Computed values

With r²SCAN+rVV10, we obtain for cubic rubidium lead fluoride a wavenumber of the softest optical phonon of -100 cm-1 and a phonon ω$_{max}$ of 384 cm-1.

Calculations on anti-K2NiF4-type K$_{4}$OBr$_{2}$ with r²SCAN+rVV10 yield a wavenumber of the softest optical phonon of 53 cm-1, a highest Γ-point phonon frequency including LO–TO splitting of 350 cm-1 and a frequency of K vibrating in phase with its periodic images of 126 cm-1.